Simulation summary

rhombohedral KIO3; HSEsol; unit cell volume (hexagonal axes) 257.7 Å³; number of atoms in the cell 15
VNb11B12 (space group Pm); r2SCAN meta-GGA; unit cell volume 270.2 Å³; number of formula units Z 1
cubic PbCsCl3; r2SCAN meta-GGA; conventional cell volume 183.2 Å³; number of formula units Z 1
Mg2PbH6 (space group P4/mmm); vdW-DF-C09; cell volume (Z = 1) 115.7 Å³